DFT results

| Compound | Symmetry | Theory | Drude plasma frequency for E ∥ a [eV] | b-axis plasma frequency [eV] | c-axis plasma frequency [eV] | Highest Drude plasma frequency along any direction [eV] |
|---|---|---|---|---|---|---|
| Na₃Sn₄S₈ | C2/m | r2SCAN+rVV10 | 3.30 | 2.37 | 3.02 | 3.30 |